Simulation summary

In experiments on MnLaO3 (Pnma), the ordered moment is 3.7 μB (for Mn). With HSE06, we obtain for orthorhombic MnLaO3 a largest atomic moment of 3.29 μB, a magnetisation of 0.00 T and a lead of parallel spins over the best other order of -6 meV per magnetic atom.
With r2SCAN, we obtain for TiFeAs (P-62m) a largest atomic moment of 2.19 μB, a magnetisation of 0.00 T, a size of the spin polarisation at Fermi level of 0.00 % and a lead of parallel spins over the best other order of -85 meV per magnetic atom.
Calculations on cubic ScBaO3 (Pm-3m) with r2SCAN yield a largest atomic moment of 0.34 μB, a magnetisation of 0.16 T, a size of the spin polarisation at Fermi level of 100 % and a lead of parallel spins over the best other order of 24 meV per magnetic atom.
With r2SCAN+rVV10, we obtain for orthorhombic InCr2As3 (P21212) (remark: the magnetic order is undecided) a largest atomic moment of 3.15 μB, a magnetisation of 0.30 T, a size of the spin polarisation at Fermi level of 63 % and a lead of parallel spins over the best other order of -5 meV per magnetic atom.
Calculations on alpha-Mo3Gd2O12 with r2SCAN+U+rVV10 (remark: the magnetic order is undecided) yield a largest atomic moment of 6.88 μB, a magnetisation of 0.71 T and a lead of parallel spins over the best other order of 0.0 meV per magnetic atom.
With r2SCAN, we obtain for monoclinic Co2La3C3 (Pm) a largest atomic moment of 1.53 μB, a magnetisation of 0.00 T, a size of the spin polarisation at Fermi level of 0.00 % and a lead of parallel spins over the best other order of -26 meV per magnetic atom.
With r2SCAN, we obtain for TiMnP (P-62m) a largest atomic moment of 2.25 μB, a magnetisation of 0.00 T, a size of the spin polarisation at Fermi level of 0.00 % and a lead of parallel spins over the best other order of -102 meV per magnetic atom.
With r2SCAN+rVV10, we obtain for triclinic CuSnO6H6 (P-1) (remark: the magnetic order is undecided) a largest atomic moment of 0.74 μB, a magnetisation of 0.00 T and a lead of parallel spins over the best other order of -1 meV per magnetic atom.